Simulation summary

We ran GAM on the (001) surface plane of Fe2Al [I41/amd] (thickness t = 22.3 Å) and found that its electronic DOS in a window of about ±0.2 eV centered on the Fermi energy is 0.696 states/eV per atom, its spin polarization near E_F is -43.43 % and its largest atomic spin magnetic moment is 2.656 μ_B.
We ran DFT-r2SCAN on Cu3NbTe2S2 [Cmm2] (600 K) and found that its median free path ℓ of the phonons that carry heat is 35 nm, its median group velocity of heat-carrying phonons is 1.9 km/s and its κ-weighted median phonon relaxation time is 18 ps.
We ran DFT-r2SCAN on ZrCoIr2 [P4/mmm] and found that its magnetic moment is 0.00 μB per atom.
We ran DFT-PBEsol on FePt2Ni [P4/mmm] and found that its lowest zone-center optical phonon frequency (negative if imaginary) is 103.0 1/cm.
We ran DFT-r2SCAN on the neutral point defect Sc_Ru in Sc5RuPd4 [P4/mmm] (40-atom host supercell, chemical potentials taken from the elemental phases) (remark: doubtful) and found that its formation enthalpy is 2.53 eV.
When the (110) surface plane of Cs3Al3Ti4SiO16 [P-42m] is calculated with DFT-r2SCAN, the γ_surf is 1.00 J/m².
We ran DFT-r2SCAN on MgCdO2 [R3m] and found that its electron polaron coupling constant α is 0.866, its polaron binding energy E_pol (electron) is 59 meV, its m*_pol (electron) is 0.30 m₀, its hole–LO-phonon Fröhlich coupling α_h is 2.50, its hole polaron binding energy is 178 meV and its m_pol (holes) is 4.8 m₀.
We ran DFT-r2SCAN on W2CuAl5 [P4/mmm] and found that its magnetic moment is 0.00 μB per atom.
We ran r2SCAN+rVV10 shifted to the HSE06 gap on Rb3Tl3CaBr8 [R-3m] and found that its long-wavelength limit of the optical refractive index n_∞ is 1.79, its optical permittivity ε_opt is 3.22, its refractive index at a wavelength of 589 nm is 1.84, its long-wavelength refractive-index anisotropy is 0.025, its birefringence value (Δn) at λ = 589 nm is 0.030 and its Abbe coefficient is 23.
When the (010) surface plane of Ti2MoC3 [Pnma] (Ti2MoC3 termination above Ti2MoC3) is calculated with DFT-r2SCAN, the direction-averaged surface stress (tensile positive) is 4.4 N/m.
We ran r2SCAN+rVV10 on the (331) surface plane of Al4Sb3As [P-43m] (remark: may be polar) and found that its γ_surf is 0.96 J/m².
We ran DFT-r2SCAN on Hf2Nb2C3 [C2/m] and found that its electronic DOS in a window of about ±0.2 eV centered on the Fermi energy is 0.297 states/eV per atom.
We ran r2SCAN+rVV10 on MoSe2(0001) with a RbLaSe2(0001) overlayer and found that its separation work is 0.223 J/m², its shortest film–substrate distance is 3.44 angstrom and its interface dipole potential step ΔV is -1.98 eV.
We ran DFT-r2SCAN on Ni2Cu5Ga [Pbam] and found that its C_abs/V of a small sphere in water (400–700 nm) is 20 μm²/μm³ and its C_abs/V of a small sphere in water (700–1350 nm) is 3.7 μm²/μm³.
When antiperovskite Ce3InC is calculated with DFT-r2SCAN, the magnetic moment on the cerium atom is 0.74 μ_B, the magnetic moment on the indium atom is -0.13 μ_B and the magnetic moment on the carbon atom is -0.12 μ_B.
We ran DFT-r2SCAN on AuGaSi [C2/m] and found that its R at λ = 450 nm is 55 %, its R at λ = 550 nm is 60 %, its R at λ = 633 nm is 61 % and its R at λ = 650 nm is 61 %.
When MgZn2As2 [P-3m1] is calculated with HSE06 + SOC, the intrinsic Seebeck coefficient at 300 K is -651 μV/K, the intrinsic Seebeck coefficient at 600 K is -372 μV/K and the intrinsic Seebeck coefficient at 900 K is -275 μV/K.
When Ba3Sr2InAl5 [P-6m2] is calculated with DFT-r2SCAN, the mean Bader atomic volume of barium is 32.6 Å3, the mean Bader atomic volume of strontium is 21.8 Å3, the mean Bader atomic volume of indium is 58.6 Å3 and the mean Bader atomic volume of aluminum is 29.3 Å3.
We ran r2SCAN+U on Na5MnZr2F15 [Cmcm] and found that its magnetic moment is 0.00 μB per atom.
When In7GaP8 [F-43m] is calculated with r2SCAN+rVV10 and r2SCAN, the mean energy of the longitudinal polar phonons is 43 meV.
When Zr2CoIrAs2 [Pm] is calculated with DFT-HSE06, the calculated E_g (direct) is 1.73 eV, the calculated E_gap with SO coupling is 1.43 eV and the calculated minimum direct band gap with spin-orbit coupling is 1.63 eV.
When BaMg4GeSi2 [P4/mmm] is calculated with DFT-r2SCAN, the ΔE_f is -0.40 eV per atom.
We ran GW (G0W0 from r2SCAN) on CaPbF6 [Fm-3m] and found that its calculated E_gap is 8.39 eV.
We ran DFT-PBEsol on KNaTa2O6 [Amm2] (P = 2.5 GPa) and found that its lattice parameter a is 7.906 angstrom, its unit cell dimension b is 5.592 angstrom, its unit-cell parameter c is 5.592 angstrom, its calculated density is 6.985 g cm⁻³, its average nearest-neighbor distance ⟨d_NN⟩ is 2.134 angstrom and its min. O–1NN distance is 1.960 angstrom.
When a self-trapped electron in KZn2(BO3)Cl2 [R32] is calculated with DFT-r2SCAN (remark: no self-trapped carrier was found), the energy gain upon self-trapping is 0.00 eV.
We ran r2SCAN+U on Mg6NiCoO8 [P4/mmm] and found that its n-type DOS effective mass is 21 m₀, its effective density of states in the conduction band at 300 K is 2.5e+21 cm^-3, its energy difference from the first conduction band to the next with the same spin is 0.03 eV, its effective mass of holes is 4.1 m₀, its valence band DOS mass is 5.1 m₀ and its effective density of states in the valence band at 300 K is 2.9e+20 cm^-3.
We ran DFT-r2SCAN on MnPd3In2 [Cmmm] and found that its atomic volume is 16.6 Å3/atom.
We ran r2SCAN+rVV10 on WTeSe [P-3m1] and found that its energy above the convex hull is 50 meV atom⁻¹, its cohesive energy per atom is 4.85 eV per atom, its calculated density is 9.38 g cm⁻³ and its ΔH_f (incl. SOC) is -0.287 eV per atom.
We ran r2SCAN+U on K6Co2O7 [P21/c] and found that its electron mass 5° off the a-axis is 18 m₀.
We ran DFT-PBEsol on In2AlP2As [I-4m2] and found that its lowest zone-center optical phonon frequency (negative if imaginary) is 55.35 1/cm.
When Mg2HfSnO6 [R3] is calculated with DFT-r2SCAN, the static relative permittivity is 13.2.
When InRhO3 [Pnma] is calculated with DFT-r2SCAN, the minimum Rh–O interatomic distance is 2.02 angstrom and the minimum In–O interatomic distance is 2.15 angstrom.